Simulation summary

We ran r2SCAN meta-GGA on a random alloy of Ba$_{0.619}$Sr$_{0.381}$TiO$_3$ (space group Pm-3m) (remark: The cell didn't keep the structure that is given, since the atoms of one kind of site moved 0.11 Å together, so its values are those of a distorted form) and found that its mean bond length d$_{av}$(Sr–O) is 2.79 Å and its mean bond length d$_{av}$(Ba–O) is 2.83 Å.